Computed values

MS1 gives zinc-blende MgSe [F-43m] a volume of the unit cell (8 atoms) of 212.5 Å³.
r²SCAN predicts that In₇GaO₁₂ [No. 15] has a volume of the unit cell (80 atoms) of 1014 Å³.
r2SCAN-L gives Ti₂PtAl₃ [No. 166] a volume of the unit cell (hexagonal axes) of 280.0 Å³ and a number of atoms in the cell of 18.
r²SCAN predicts that MoAl₅B₃C [No. 156] has a volume of the unit cell (10 atoms) of 128.1 Å³ and a volume per atom of 12.81 Å³.
r²SCAN gives A15 V₃As a volume of the unit cell (8 atoms) of 104.2 Å³.
PBEsol gives disodium chromate [No. 63] a volume of the unit cell of 383.1 Å³, a number of atoms in the cell of 28 and a volume per atom of 13.68 Å³.
PBEsol predicts that Y₂ScGaN₄ [No. 12] has a volume of the unit cell (16 atoms) of 197.8 Å³ and a volume per atom of 12.36 Å³.
r²SCAN predicts that Fe₂Pt₅Al [No. 123] has a volume of the unit cell (8 atoms) of 115.1 Å³ and a volume per atom of 14.39 Å³.
PBEsol gives SnAlS₂F [No. 123] a volume of the unit cell (Z = 1) of 83.62 Å³ and a volume per atom of 16.72 Å³.
r²SCAN gives Ca₃Ga₅ [No. 63] a volume of the unit cell (Z = 4) of 708.5 Å³ and a volume per atom of 22.14 Å³.
PBEsol gives Ba₂BiPbO₆ [No. 12] a volume of the unit cell of 329.2 Å³, a number of formula units Z of 2 and a volume per atom of 16.46 Å³.
PET-OMAD-S (machine-learned potential) gives La2Pd2SiAs [P-6m2] a volume of the unit cell (6 atoms) of 129.9 Å³.
r²SCAN gives MnCo₂GaN [No. 123] a volume of the unit cell of 54.50 Å³ and a number of atoms in the cell of 5.
r²SCAN gives MgTa3Ru4 [Pmmm] a volume of the unit cell of 123.4 Å³ and a number of atoms in the cell of 8.
r²SCAN predicts that Na2Mg2N [R-3m] has a volume of the unit cell (hexagonal axes) of 324.3 Å³ and a number of formula units Z of 3.
PET-OMat (a learned potential that was trained on PBE), at its own relaxed structure and not DFT's gives L21 Ni₂VGa a volume of the unit cell of 194.2 Å³ and a number of atoms in the cell of 16.
HSE06 gives RhIn₂ [No. 225] a volume of the unit cell (12 atoms) of 252.2 Å³.
r²SCAN gives Ag3O2 [R-3m] a volume of the unit cell (hexagonal axes, 15 atoms) of 247.3 Å³.
HSE06 predicts that RbCaSbI₆ [No. 149] has a volume of the unit cell (9 atoms) of 448.0 Å³.
PET-OMAD-S (machine-learned potential) gives Li2CaPbBr6 [R3] a volume of the unit cell (hexagonal axes) of 833.9 Å³, a number of atoms in the cell of 30 and a volume per atom of 27.80 Å³.
r²SCAN predicts that Nb₆FeRh [No. 200] has a volume of the unit cell (Z = 1) of 132.7 Å³.
PBEsol predicts that SrLa₂CSn [No. 123] has a volume of the unit cell (5 atoms) of 138.9 Å³.
r²SCAN gives double perovskite NaLa₂RuO₆ a volume of the unit cell of 266.4 Å³, a number of atoms in the cell of 20 and a volume per atom of 13.32 Å³.
PET-OMat-S (machine-learned potential) gives Ti3Pt [Pm-3n] a volume of the unit cell of 128.0 Å³, a number of atoms in the cell of 8 and a volume per atom of 16.01 Å³.
r²SCAN gives IrV₂O₆ [No. 150] a volume of the unit cell of 264.1 Å³ and a number of atoms in the cell of 27.
PET-OMAD-S (machine-learned potential) predicts that ScInN₂ [No. 59] has a volume of the unit cell of 94.80 Å³ and a number of formula units Z of 2.
PET-OMAD-S (machine-learned potential) predicts that NbWS₄ [No. 65] has a volume of the unit cell of 225.2 Å³ and a number of atoms in the cell of 12.
r2SCAN+D3(BJ) predicts that TiP₂O₆F₂ [No. 164] has a volume of the unit cell (Z = 1) of 139.0 Å³.
PBEsol predicts that Ti₃CrN₄ [No. 166] has a volume of the unit cell (hexagonal axes) of 217.4 Å³ and a number of atoms in the cell of 24.
SOGGA11-X gives InAl5As3Sb3 [P3m1] a volume of the unit cell (12 atoms) of 326.2 Å³ and a volume per atom of 27.18 Å³.
r²SCAN predicts that RbZn₄As₂P [No. 123] has a volume of the unit cell of 173.5 Å³ and a number of atoms in the cell of 8.
PBEsol predicts that MoHfC₂ [No. 164] has a volume of the unit cell (Z = 1) of 46.50 Å³ and a volume per atom of 11.62 Å³.